Computed values

compound; symmetry; functional; result
Y2AlO3Cl3; C2/m; r2SCAN+D4; "volumetric mass density 3.69 g/cm3; energy above the convex hull of competing phases 141 meV atom⁻¹"
CaO2; Pa-3; DFT-r2SCAN; net magnetic moment μ 0.0 Bohr magnetons per atom